First-principles data

According to r2SCAN, Pb2Re2O9 [C2/c] has a V/N of 19 Å3/atom.
At the PBEsol level, MgPd3Au2 [P-3m1] shows a single-crystal elastic constant C33 of 313.7 GPa, a single-crystal elastic constant C44 of 32.18 GPa, a Poisson's ratio (Voigt–Reuss–Hill average) of 0.399, a polycrystalline longitudinal sound velocity of 3.976 km/s, a shear sound speed (polycrystalline) of 1.629 km/s and a Debye temperature (elastic) of 219.4 K.